First-principles data

ZnO(001) surface in Pnma, #62 (slab thickness = 5.2 Å) was studied in r2SCAN+D3(BJ), where its VBM depth below vacuum equals 5.4 eV. As measured, ZnO (P63mc) has a surface ionisation energy of 7.7 eV (hole-blocking layer, quoted as HOMO level).
TaCrMo₂N₄ in P3̄m1, #164 was studied in r2SCAN+rVV10, where its volume equals 10 A^3/atom.
RuNiAgF₆ in P3̄1c, #163 was studied in r2SCAN+U, where its averaged Ag self-IFC equals 57 N/m, its averaged Ni self-IFC equals 219 N/m, its averaged Ru self-IFC equals 529 N/m and its averaged F self-IFC equals 119 N/m.
a cubic ZnS (110)/rhombohedral NaHoS₂ (0001) stack, coincidence cell 4 was studied in r2SCAN+rVV10, where its separation work equals 0.244 J/m^2, its shortest distance across the interface equals 2.72 angstrom and its interface dipole equals 0.495 eV.
SnHg₂I₂ in Cmmm, #65 was studied in r2SCAN+rVV10, where its iodine 5p band centre (filled states only, Fermi level at zero) equals -2.73 eV.
Ga₂AgNiZn₄ in P4/mmm, #123 was studied in r2SCAN meta-GGA, where its volume equals 15 A^3/atom.
Within r2SCAN meta-GGA, W₄TiSi₁₀ in I4/mmm, #139 is found to have a volume-specific absorption cross-section σ_abs/V of a small sphere in H₂O (400–700 nm) of 5.8 μm²/μm³ and a volume-specific absorption cross-section σ_abs/V of a small sphere in H₂O (700–1350 nm) of 4.0 μm²/μm³.
Within HSE06 + SOC, the interface of In₀.₁₂₅Ga₀.₈₇₅As₀.₁₂₅Sb₀.₈₇₅ with Ga₀.₅₆₂₅Al₀.₄₃₇₅Sb, strained to GaSb (001) is found to have an Ec(Al₀.₄₃₇₅Ga₀.₅₆₂₅Sb) - Ec(In₀.₁₂₅Ga₀.₈₇₅As₀.₁₂₅Sb₀.₈₇₅) of 0.552 eV, an Ev(In₀.₁₂₅Ga₀.₈₇₅As₀.₁₂₅Sb₀.₈₇₅) - Ev(Al₀.₄₃₇₅Ga₀.₅₆₂₅Sb) of 0.164 eV, a computed bandgap of In₀.₁₂₅Ga₀.₈₇₅As₀.₁₂₅Sb₀.₈₇₅ of 0.404 eV and a computed bandgap of Ga0.5625Al0.4375Sb of 1.12 eV.